- ScBP2 (P3m1): LDA volume of the unit cell 61.35 Å³, number of formula units Z 1, volume per atom 15.34 Å³
- Nd<sub>2</sub>GeO<sub>5</sub> (P2<sub>1</sub>/c): r2SCAN conventional cell volume 464.6 Å³, number of formula units Z 4
- W<sub>2</sub>TiMoSe<sub>8</sub> (P3m1): rVV10 unit cell volume (12 atoms) 260.2 Å³
- RbKS (Pnma): PET-MAD-S 1.6 (machine-learned potential) unit cell volume (12 atoms) 388.0 Å³
- Cu<sub>2</sub>CdSnSe<sub>2</sub>Te<sub>2</sub> (Fmm2): PBEsol unit-cell volume (Z = 4) 852.7 Å³
- V<sub>3</sub>Au<sub>5</sub> (Amm2): HSE06 (remark: doubtful) conventional cell volume (Z = 2) 276.4 Å³
- Y<sub>2</sub>InGaN<sub>4</sub> (Amm2): mBEEF cell volume (16 atoms) 252.9 Å³, volume per atom 15.81 Å³
- Sn<sub>2</sub>AsTe (P-3m1): r2SCAN+rVV10 volume of the conventional unit cell 326.3 Å³, number of formula units Z 3
- Li<sub>5</sub>InSn (R3m): r2SCAN volume of the conventional unit cell (hexagonal axes, 21 atoms) 382.6 Å³, volume per atom 18.22 Å³
- LaYAgZn (F-43m): HSE06 volume of the conventional unit cell (Z = 4) 413.9 Å³
- Y<sub>12</sub>Si<sub>5</sub>S<sub>28</sub> (P3): r2SCAN unit cell volume (Z = 1) 952.2 Å³
- MgMn<sub>4</sub>Se<sub>2</sub>Te<sub>3</sub> (I-4m2): PBEsol unit cell volume 568.7 Å³, number of atoms in the cell 20, volume per atom 28.43 Å³
- Y2GeI2 (R3m): r2SCAN+rVV10 cell volume V (hexagonal axes) 495.5 Å³, number of atoms in the cell 15, volume per atom 33.03 Å³
- RhPd (R-3m): r2SCAN unit cell volume (hexagonal axes) 85.74 Å³, number of atoms in the cell 6, volume per atom 14.29 Å³
- L10 ZnPd: PBE cell volume V (2 atoms) 28.77 Å³, volume per atom 14.39 Å³
- Cd<sub>4</sub>S<sub>2</sub>SeTe (Pm): PBE+D3(BJ) conventional cell volume 226.6 Å³, number of formula units Z 1
- Li<sub>2</sub>CoW<sub>2</sub>O<sub>8</sub> (P-1): r2SCAN+U unit cell volume 135.8 Å³, number of formula units Z 1
- Ce<sub>6</sub>Ga<sub>2</sub>ON (Fm-3m): PBEsol unit cell volume (40 atoms) 857.3 Å³
- In<sub>3</sub>Ga<sub>3</sub>AsN<sub>5</sub> (Pm): HSE06 unit cell volume 372.6 Å³, number of atoms in the cell 24
- Sc<sub>2</sub>Rh<sub>4</sub>Ag<sub>2</sub>B (I4/mmm): MACE-MPA-0 (machine-learned potential) volume of the conventional unit cell (18 atoms) 274.9 Å³, volume per atom 15.27 Å³
- SiGe (Pm): PET-OMat-S (machine-learned potential) unit cell volume (8 atoms) 175.6 Å³
- bcc Co: LDA cell volume 20.38 Å³, number of atoms in the cell 2
- B2 LuZn (Pm-3m): PBEsol unit-cell volume (Z = 1) 40.39 Å³
- AuInSe2 (P3m1): PET-MAD-S 1.6 (machine-learned potential) unit cell volume (Z = 1) 112.3 Å³
- NaLi2Bi (Immm): WC volume of the unit cell (Z = 2) 169.7 Å³
- CuBi2TiO6 (P4mm): PBE+D3(BJ) conventional cell volume (Z = 1) 132.6 Å³, volume per atom 13.26 Å³
- CaY<sub>4</sub> (I4/m): r2SCAN+SOC volume of the conventional unit cell 346.5 Å³, number of atoms in the cell 10, volume per atom 34.65 Å³
- matlockite (PbFCl): PBEsol conventional cell volume (Z = 2) 118.5 Å³, volume per atom 19.75 Å³
- Ba2CaAl2As4 (C2/m): PBEsol cell volume 470.3 Å³, number of formula units Z 2, volume per atom 26.13 Å³
- Ag<sub>2</sub>TiNbS<sub>4</sub> (P6<sub>3</sub>/mmc): r2SCAN+rVV10 unit cell volume (Z = 2) 289.1 Å³
- AlVO<sub>4</sub> (C2/m): r2SCAN volume of the conventional unit cell 254.6 Å³, number of atoms in the cell 24, volume per atom 10.61 Å³
- NaAu<sub>2</sub>Cl<sub>3</sub> (I4/mmm): r2SCAN+D3(BJ) unit cell volume 274.4 Å³, number of formula units Z 2